First-principles data

| formula | space group | system | theory | remark | result |
|---|---|---|---|---|---|
| In3Al4As6Sb | Imm2 | - | DFT (r2SCAN) | - | volume 26.0 Å³/atom |
| Mg5Se4S | Immm, orthorhombic | substitutional Fe on the Mg site (FeMg), Wyckoff position 4i (0, 0, 0.2), at the chemical potential limit that most favours the defect | r²SCAN with HSE06 band edges | - | formation energy with Fermi level at valence band top (charge +2) 0.08 eV; formation energy with Fermi level at valence band top (charge +1) -0.25 eV; formation energy with Fermi level at valence band top (charge 0) 0.58 eV; formation energy with Fermi level at valence band top (charge -1) 3.12 eV; formation energy with Fermi level at valence band top (charge -2) 6.57 eV |
| AgIn5Ga2 | Cmcm, orthorhombic | - | DFT (r2SCAN) | - | absorption of a small sphere in water (400 to 700 nm) 4.9 μm²/μm³; absorption of a small sphere in water (700 to 1350 nm) 1.2 μm²/μm³ |
| amorphous In0.64Zn0.36O1.32 | - | - | r²SCAN+rVV10 | a learned potential made the glass | Cahill-Pohl minimum thermal conductivity at 300 K 0.89 W/(m K); Cahill-Pohl minimum thermal conductivity at high temperature 0.99 W/(m K); longitudinal speed of sound 4.95 km/s; transverse speed of sound 2.40 km/s |
| BaIr2Cu | R3m, rhombohedral | - | DFT (r2SCAN) | - | magnetisation 0.13 T; spin polarisation at Fermi level -41 % |
| Sn2Ge7Si | P1, triclinic | - | HSE03 | - | computed band gap 0.45 eV |
| RaCuFeCmO5 | P4mm, tetragonal | - | r²SCAN+U | - | sizes of spin moments (with spin-orbit coupling, Cu) 0.58 μB; sizes of spin moments (with spin-orbit coupling, Fe) 3.69 μB; sizes of spin moments (with spin-orbit coupling, Cm) 6.30 μB |
| AgSb5 | Cmmm, orthorhombic | - | r²SCAN+rVV10 | - | width of hyperbolic range 0.00 eV; mean interband ε2 from 800 to 2500 nm 54 |
| Hf2Ni3Au | P4mm, tetragonal | - | DFT (r2SCAN) | - | unscreened plasma energy of free electrons 4.07 eV; least unscreened plasma energy over polarisations 3.13 eV; lowest plasmon 11.77 eV; sunlight absorbed by an opaque piece 52 %; daylight through a 10 nm film 31 %; width of hyperbolic range 0.00 eV |
| InGa3Sb4 | Pm, monoclinic | - | r²SCAN+SOC | - | energy of formation -0.21 eV/atom |
| TiNbMoPd | P4mm, tetragonal | - | DFT (r2SCAN) | - | energy of formation -0.30 eV/atom |
| Fe63Nb8P15Ta14 glass | - | - | DFT (r2SCAN) | a learned potential made the glass | harmonic heat capacity (500 K) 0.330 J/(g K); harmonic heat capacity (600 K) 0.333 J/(g K) |
| Mg2Zn3Se4Te | R3m | -1.2% uniaxial strain along [1-100] | DFT (r2SCAN) | - | lowest optical phonon at the zone centre (negative if imaginary) 28.30 cm⁻¹ |
| C12H15NO4S | P-1, triclinic | - | r²SCAN+rVV10 | - | energy of formation -0.27 eV/atom |
| BaSrMg2F8 | I-4, tetragonal | holes | HSE06 + spin-orbit coupling | The holes are so heavy that they may hop rather than move in bands, which the calculation assumes | Seebeck coefficient at 600 K (doping 1e+18 per cm³) 849 μV/K; Seebeck coefficient at 600 K (doping 1e+19 per cm³) 651 μV/K; Seebeck coefficient at 600 K (doping 1e+20 per cm³) 453 μV/K; Seebeck coefficient at 600 K (doping 1e+21 per cm³) 257 μV/K |
| BaAg2Br8 | I422 | - | SevenNet-l3i5 (machine-learned potential) | - | lowest optical phonon at the zone centre (negative if imaginary) 24.58 cm⁻¹ |